| formula | symmetry | method | calculated minimum direct band gap [eV] | bandgap calculated with spin–orbit coupling (SOC) [eV] |
|---|---|---|---|---|
| NaTaO₂ | No. 194 | DFT-HSE06 | 2.28 | 2.20 |